First-principles data

HSE06+D3 gives a neutral tellurium vacancy in orthorhombic LuAlTe3 (space group Cmc21) (Te-rich regime) an energy of formation of 3.2 eV.
r2SCAN predicts that a neutral hafnium interstitial in hexagonal Hf3GeN2 (space group P63/mmc) (vs. pure elements, 48 atoms/cell) (remark: doubtful) has an energy of formation of 2.7 eV.
r²SCAN+D3(BJ) gives neutral antisite zinc on the scandium sublattice (8-fold site) in rhombohedral Sc4Zn3Al (space group R-3m) (vs. pure elements, 32 atoms/cell) an energy of formation of 1.0 eV.
r²SCAN+D3(BJ) predicts that a neutral Al interstitial in In7AlSb8 (space group Amm2) (32-atom cell, from the pure elements) (remark: doubtful) has an energy of formation of 2.4 eV.
PET-OMAD-S (machine-learned potential) gives a neutral ruthenium vacancy in orthorhombic LaRu2GeN (space group Cmcm) (vs. pure elements, 30 atoms/cell) an energy of formation of 1.1 eV.
PET-OMat-S (machine-learned potential) gives a neutral boron vacancy (3-fold site) in orthorhombic Mn3AlB4 (space group Pmmm) (vs. pure elements, 32 atoms/cell) an energy of formation of 0.3 eV.
TM predicts that a neutral gallium vacancy (site 5 of 5) in monoclinic ordered Ga2.5Al0.5N2As (space group Cm) (vs. pure elements, 36 atoms/cell) (remark: doubtful: it includes the strain energy of another functional's geometry) has an energy of formation of 3.1 eV.
PBEsol gives a neutral H interstitial in Ti2Te (space group I4/mmm) (27-atom cell, Ti-rich) an energy of formation of -0.4 eV.
HSE06 gives a neutral Hf vacancy (site 1 of 4) in Hf7ZrN8 (space group P-1) (32-atom cell, from the pure elements) (remark: doubtful: it includes the strain energy of another functional's geometry) an energy of formation of 1.6 eV.
LAK predicts that a neutral S vacancy (next to 3 Ta) in TaWS4 (space group P-6m2) (24-atom cell, from the pure elements) (remark: doubtful: it includes the strain energy of another functional's geometry) has an energy of formation of 2.6 eV.
r²SCAN+rVV10 gives a neutral Se vacancy in Cd2TeSe (space group P-4m2) (Se-rich) an energy of formation of 3.0 eV.
PBEsol predicts that neutral antisite sulfur on the cadmium sublattice in tetragonal Pb2CdSSe2 (space group I4mm) (vs. pure elements, 30 atoms/cell) has an energy of formation of 2.3 eV.
r²SCAN+SOC predicts that a neutral aluminum interstitial in tetragonal Sr2Pd3AlSi4 (space group P-4m2) (vs. pure elements, 30 atoms/cell) (remark: doubtful: it includes the strain energy of another functional's geometry) has an energy of formation of 1.6 eV.
HSE06 gives a neutral calcium vacancy in tetragonal CaYPt2 (space group P4/mmm) (vs. pure elements, 32 atoms/cell) (remark: doubtful: it includes the strain energy of another functional's geometry) an energy of formation of 2.5 eV.
rVV10 predicts that a neutral H interstitial in HfTiBr6 (space group P-31m) (24-atom cell, from the pure elements) (remark: doubtful) has an energy of formation of 0.5 eV.
PBEsol gives neutral antisite tin on the lead sublattice (site 1 of 2) in triclinic Pb3CdSn2S6 (space group P-1) (vs. pure elements, 36 atoms/cell) an energy of formation of 0.2 eV.
PET-OMat-S (machine-learned potential) predicts that a neutral calcium vacancy (9-fold site) in orthorhombic Ca5Cu2In (space group Fmmm) (vs. pure elements, 32 atoms/cell) has an energy of formation of 1.5 eV.
SCAN+rVV10 predicts that neutral antisite manganese on the chlorine sublattice in monoclinic MnN4H8Cl2 (space group C2/m) (vs. pure elements, 30 atoms/cell) (remark: doubtful: it includes the strain energy of another functional's geometry) has an energy of formation of 6.8 eV.
r2SCAN gives a neutral iridium vacancy in tetragonal CaFeIrSi2 (space group I-4m2) (Ir-rich regime) an energy of formation of 3.0 eV.
r²SCAN+rVV10 gives a neutral sulfur vacancy in triclinic ordered Sb2Se0.75S2.25 (space group P-1) (Wyckoff 2i, x = 0.48, y = 0.81, z = 0.21, sulfur-rich growth) an energy of formation of 1.6 eV.
r2SCAN gives a neutral oxygen vacancy in orthorhombic Sr5Nb5O17 (space group Immm) (O-rich regime) an energy of formation of 5.8 eV.
r2SCAN predicts that a neutral oxygen vacancy in monoclinic La4CuO7 (space group C2/m) (2b lattice site, (x, y, z) = (0, 0.5, 0), O-rich chemical potential limit) has an energy of formation of 2.6 eV.
r2SCAN gives a neutral Pd vacancy (8-fold site) in LaPd2Al4Si (space group P4/nmm) (32-atom cell, from the pure elements) an energy of formation of 3.3 eV.
rVV10 gives a neutral La-on-Pt antisite (site 1 of 3) in La2Pt4SnSi3 (space group P-4m2) (30-atom cell, from the pure elements) (remark: doubtful: it includes the strain energy of another functional's geometry) an energy of formation of 3.4 eV.
r2SCAN gives a neutral Sn-on-Sb antisite in MnSnSb2O8 (space group Cmmm) (24-atom cell, from the pure elements) (remark: not the ground state; doubtful) an energy of formation of -1.2 eV.
PET-OMAD-S (machine-learned potential) gives a neutral Zn vacancy (8-fold site) in Ba2Pt3Zn6 (space group P31m) (33-atom cell, from the pure elements) an energy of formation of 0.8 eV.
r2SCAN predicts that a neutral oxygen vacancy in orthorhombic BaCuTe2O7 (space group Ama2) (4b lattice site, (x, y, z) = (0.25, 0.48, 0.97), O-rich chemical potential limit) has an energy of formation of 2.0 eV.
optB88-vdW predicts that a neutral strontium vacancy in tetragonal SrZn2GeSi (space group I4mm) (vs. pure elements, 25 atoms/cell) (remark: doubtful: it includes the strain energy of another functional's geometry) has an energy of formation of 3.0 eV.